Calculated properties

At the r2SCAN level, SrCaTi2O6 (I-42m) shows a cell volume of 232.3 Å³ and a number of atoms in the cell of 20. According to r2SCAN, hcp Al (P63/mmc) has a cell volume of 31.91 Å³ and a number of atoms in the cell of 2. According to PBE, TaV2MoSe6 (R3) (remark: doubtful) has a cell volume (hexagonal axes) of 612.3 Å³ and a number of atoms in the cell of 30. According to r2SCAN, Ba3U2O4N3 (Immm, #71) has a cell volume (24 atoms) of 421.2 Å³. At the PBEsol level, Hf3Ti5Si8 (Pmm2, #25) shows a cell volume of 248.9 Å³ and a number of formula units Z of 1. At the PET-OMat-S (machine-learned potential) level, Y2MnFe3Al4C2 (Fmmm, #69) shows a cell volume (48 atoms) of 666.2 Å³ and a volume per atom of 13.88 Å³. At the r2SCAN+rVV10 level, VCl2·H2O (Cmcm, #63) shows a cell volume (24 atoms) of 395.5 Å³. At the PBEsol level, Pd3RuPt2Si3 (Amm2) shows a cell volume of 254.4 Å³ and a number of formula units Z of 2. At the r2SCAN level, Na2HfWO6 (R-3, #148) shows a cell volume (hexagonal axes) of 359.1 Å³ and a number of formula units Z of 3. At the HSE06 level, yttrium oxide (R-3, #148) shows a cell volume (hexagonal axes, Z = 12) of 893.4 Å³. According to r2SCAN, SrZnAsO (P-3m1, #164) has a cell volume (8 atoms) of 157.1 Å³. At the r2SCAN level, BiScO4 (Cmmm, #65) shows a cell volume of 154.6 Å³ and a number of formula units Z of 2. According to SevenNet-l3i5 (machine-learned potential), Sc5P4Se (Immm, #71) has a cell volume (Z = 2) of 383.4 Å³ and a volume per atom of 19.17 Å³. According to PET-OMat-S (machine-learned potential), BaAg2Ga3 (P6/mmm, #191) has a cell volume (6 atoms) of 133.4 Å³. According to PET-OMat-S (machine-learned potential), Sc4RhCu2In (R-3m, #166) has a cell volume (hexagonal axes) of 445.0 Å³ and a number of atoms in the cell of 24. At the r2SCAN+rVV10 level, Bi4GeTe7 (P3m1) shows a cell volume (12 atoms) of 403.4 Å³.